First-principles data

Compound; Symmetry; Case; Functional; Remark; Result
NbAu2Co; P4/mmm, #123; -; HSE06; doubtful: the cell isn't fully relaxed; "mean density of states in a window of roughly ±0.2 eV centred on E_F 0.601 states/eV per atom; spin polarisation in the vicinity of the Fermi level 15.63 %; VRH shear modulus G 51.44 GPa; aggregate Young's modulus Y (VRH) 138.8 GPa; C11 190.0 GPa; C12 136.0 GPa"
ordered WS1.5Se0.5; P21/m, #11; freestanding sheet, 2 monolayers; HSEsol; -; computed energy gap 1.85 eV
Sc6RhPd5; Cmmm; -; r2SCAN; -; "L* (CIELAB colour) 71; colour parameter a* 8; CIELAB b* (+ yellow, − blue) 22; CIE 1976 a,b chroma 23"
C3H4KN3OS3; P-1; -; r2SCAN+rVV10 shifted to the HSE06 gap; -; "n_∞ 1.98; ε_∞ 3.91; RI at 589 nm 2.09; zero-frequency electronic birefringence Δn(0) 0.529; birefringence at 589 nm 0.669; Abbe number 11"
TaC on a GaAs (100) substrate; -; -; r2SCAN; -; interfacial energy γ 1.44 J m-2
Ca3In2Si3O12 garnet; -; Ca(In) defect, Δμ at the growth limit of lowest defect ΔH_f; r2SCAN with HSE06 band edges; -; defect formation energy E^f for a mid-gap Fermi level 0.43 eV
NaAlSe2; C2/c; -1.6% biaxial strain in the (001) plane; HISS; -; computed energy gap 4.08 eV
TaN (10-11) [P-6m2]/tetragonal AgInS2 (110) Schottky contact; -; -; r2SCAN+rVV10 with HSE06 band edges; this method failed a lab check: a barrier's change between two metals on one substrate; "barrier height Φ_Bn -0.0817 eV; barrier height Φ_Bp 1.54 eV"